crystal & symmetry & system & functional & remark & defect formation energy with E_F halfway between the VBM and CBM [eV] \\
\hline
Ba2GeTe2Se2 & P21/m & Se vacancy, in the growth that favours it most & r2SCAN+rVV10 with HSE06 band edges & further charges may be stable & 0.93 \\
ordered Hg0.5Cd0.5Te & P-4m2 & Pr_Hg center, defect formation energy minimized over growth conditions & r2SCAN+rVV10 with HSE06 band edges & - & 1.19 \\
CsPrS2 & R-3m & Pr_i center, defect formation energy minimized over growth conditions & r2SCAN+rVV10 with HSE06 band edges & - & 0.88 \\
W2MoSe6 & P-6m2 & H_i center, defect formation energy minimized over growth conditions & r2SCAN+rVV10 with HSE06 band edges & - & 1.66 \\